Calculated properties

Pd2ZnKF8 [P-1] was studied in DFT (r2SCAN), where its formation energy equals -2.0 eV per atom.
Within DD-RSH-CAM, interstitial H in Ba4Ta2O9 [P63/m] is found to have a transition level above valence band (+1/-1) of 4.79 eV and a transition level below conduction band (+1/-1) of 2.34 eV.
Ca3Fe2Se6O18 [R-3c] was studied in hybrid DFT (HSE06), where its calculated least direct gap equals 3.40 eV.
Within DFT (r2SCAN), TiCuGe [P-62m] is found to have a density of states within about 0.2 eV of the Fermi level of 0.794 states/eV per atom.
C2GeSi5 [Pmm2] was studied in LAK, where its calculated band gap equals 0.0 eV.
Within DFT (PBEsol), Ni2PtFe3 [Cmmm] is found to have a formation energy of -0.1 eV per atom.
Au7Cu11Si2 [C2/m] was studied in DFT (r2SCAN), where its shear modulus equals 31 GPa and its Young's modulus equals 88 GPa.
Within DFT (r2SCAN), Ga3W4Sc2C3 [C2/c] is found to have a mean Bader charge (Sc) of 1.57 e, a mean Bader charge (W) of 0.91 e, a mean Bader charge (Ga) of -0.54 e and a mean Bader charge (C) of -1.72 e.
Within DFT (PBEsol), Sn2ZrHfSe8 [I-4m2] is found to have a formation energy of -0.7 eV per atom.
Cu3Ca2SrBaTlO9 [Pm] was studied in DFT (r2SCAN), where its formation energy equals -1.9 eV per atom.
Within DFT (r2SCAN), Zn2PdBa [Cmcm] is found to have a mean Bader charge (Ba) of 1.18 e, a mean Bader charge (Pd) of -0.95 e and a mean Bader charge (Zn) of -0.11 e.
Within hybrid DFT (HSE06), Al5Ga3O12 [Pm] is found to have a calculated band gap of 5.4 eV.
Within DFT (r2SCAN), BaPtAs2O8 [C2/m] is found to have a quadrupole coupling size (As) of 54.0 MHz and a highest NQR line (As) of 27.0 MHz.
Within DFT (PBE), tetragonal dimanganese antimonide is found to have a lattice constant a of 3.925 Å and a lattice constant c of 6.434 Å. As measured, it has a = 4.088 Å (tetragonal).
Within DFT (r2SCAN), La2Ir3PtGe4 [P-4m2] is found to have a states at Fermi level with spin-orbit coupling of 0.49 per eV per atom.
RhAuS2 [R-3m] was studied in DFT (r2SCAN), where its bulk over shear modulus equals 3.19, its longitudinal sound speed equals 4.55 km/s, its transverse sound speed equals 2.14 km/s, its mean sound speed equals 2.41 km/s, its Debye temperature equals 269 K and its minimum lattice thermal conductivity equals 0.69 W/(m K).
Within DFT (r2SCAN), Ti3Mn3Ge2Si [P-62m] is found to have a field gradient Vzz (Si) of -1.26 ×10²¹ V/m² and a field gradient's asymmetry (Si) of 0.00.
MgGeSe3 [R-3] was studied in DFT (PBEsol), where its bulk modulus equals 61 GPa.
Within DFT (r2SCAN), ZnCo3Sc2 [R-3m] is found to have a formation energy of -0.3 eV per atom.
Within r2SCAN+rVV10 with HSE06 band edges, N vacancy in C9H7NO4Zn [C2/c] is found to have a zero phonon line (hole capture at charge -1) of 3.10 eV, a relaxation energy (hole capture at charge -1) of 0.59 eV, a mean phonon energy (hole capture at charge -1) of 125 meV, a classical barrier to nonradiative capture (hole capture at charge -1) of 2.68 eV, an emission peak if radiative (hole capture at charge -1) of 2.51 eV and an emission width at 300 K (hole capture at charge -1) of 0.64 eV.
Within revPBE+D3, LiNO3 [R-3c] is found to have a volume of 10 Å³ per atom.
Within DFT (PBEsol), AlNiCaSi2 [I-4m2] is found to have a lowest optical phonon at the zone centre (negative if imaginary) of 115.9 cm⁻¹.
TiAl3-type InPd3 [I4/mmm] was studied in hybrid DFT (HSE06) (remark: without LO-TO splitting), where its highest zone-center phonon equals 200 cm⁻¹.
Interstitial Hf in SnHf3O8 [P2] was studied in r2SCAN with HSE06 band edges (remark: further charges may be stable), where its transition level above valence band (+4/+2) equals 2.99 eV and its transition level below conduction band (+4/+2) equals 2.52 eV.